Computed values

Formula  Symmetry  Case  Theory  Remark  WF [eV]
Al$_{2}$SbY$_{5}$ (101)  I4/mcm, #140  top layer half a plane of Y, then Y and Al  r²SCAN  -  2.91
Cu6Zn3Sn3Se4S8  Cm  (010) surface, ending in Cu2S2 (out of Cu6S6) over Zn3Sn3Se4S2  r²SCAN  -  5.44
parkerite-type Bi$_{2}$Ni$_{3}$S$_{2}$ (110)  -  top layer S, then NiBi$_{2}$ and 2 Ni  r²SCAN  -  4.36
Pd$_{5}$Sn (10$\bar{1}$0)  R32, #155  6.9 Å thin film  PBEsol  -  4.80
Ag$_{4}$InP$_{10}$ (0001)  R3m, #160  top layer Ag, then 3 P  r²SCAN  -  5.52
C$_{3}$Hf$_{2}$Nb (10$\bar{1}$1)  P$\bar{3}$m1, #164  top layer half a plane of Nb, then C  r²SCAN  -  2.94
GaNi$_{2}$ (11$\bar{2}$0)  P6$_{3}$/mmc, #194  top layer GaNi2, then GaNi2  r²SCAN  -  4.91
Sn$_{3}$Y$_{5}$ (101)  I4/mcm, #140  5.4 Å thin film  r²SCAN  -  3.35
CZr$_{3}$ (11$\bar{2}$0)  R$\bar{3}$m, #166  4.9 Å thin film  r²SCAN  -  3.19
Y3GeC  Cmcm  (100) surface, 3.7 Å film  HSE06  doubtful: the cells may differ in a second way, such as a distortion that only some of them made, so their differences needn't come from the stated change  2.67
Nb3S5  P1  (001) surface, ending in Nb over S and S  r²SCAN  -  4.43
monoclinic FeGe (010)  -  -  r²SCAN  -  4.80
CoPtGe4  R-3m  (11-20) surface, 8.1 Å film  HSE06  -  4.93
B2 GaRh (110)  -  top layer GaRh, then GaRh  r²SCAN  -  4.93
GeN$_{4}$SnZn$_{2}$ (001)  I$\bar{4}$, #82  top layer Sn (out of ZnSn), then 2 N  r²SCAN  -  5.16
BiO$_{2}$Sc$_{2}$ (103)  I4/mmm, #139  -  r²SCAN  -  3.76
In$_{2}$Ir$_{2}$Sr (100)  P4/nmm, #129  9.0 Å thin film  PBEsol  -  3.99
MgS$_{4}$Ta$_{2}$ (010)  Imm2, #44  top layer half a plane of Mg, then 2 S  r²SCAN  -  4.26
V4SiSb2  I4/mcm  (100) surface, ending in half a plane of Sb over V, half a plane of Sb and V  r²SCAN  -  4.85
Ag$_{4}$Au$_{3}$ (001)  C2/m, #12  12.5 Å thin film  HISS  -  4.39
GeSiY (111)  Cmcm, #63  -  r²SCAN  -  3.76
Nb$_{3}$Ru$_{4}$Ta (001)  P4/mmm, #123  top layer Nb, then Ru and Ta  r²SCAN  -  4.64
Au$_{4}$CaSi$_{2}$ (001)  Cmmm, #65  top layer CaAu$_{2}$, then Au$_{2}$Si$_{2}$  r²SCAN  -  3.98
PtSmSn (100)  Pnma, #62  top layer Sm, then Sn  r²SCAN  -  2.60
Cu$_{2}$Y$_{3}$ (100)  Cmmm, #65  4.4 Å thin film  PBEsol  -  3.10
Al$_{12}$Si (100)  Im$\bar{3}$, #204  top layer Al$_{4}$Si, then 4 Al  r²SCAN  -  4.26
La$_{5}$RuTe$_{2}$ (100)  Pbam, #55  top layer La, then La and Te  r²SCAN+rVV10  -  2.74
Sm4AlS2  Cmcm  (130) surface  r²SCAN+rVV10  -  3.15
gamma-MnP$_{4}$ (110)  -  top layer P, then P, P, P and MnP$_{2}$  r²SCAN  -  5.25
As$_{2}$Pd$_{2}$Sr (101)  I4/mmm, #139  top layer As, then Pd  r²SCAN  -  4.60
Ca$_{2}$Pd$_{3}$ (001)  Immm, #71  -  r²SCAN+rVV10  -  2.28
HfOTi$_{2}$ (130)  Cmmm, #65  -  r²SCAN+rVV10  -  4.47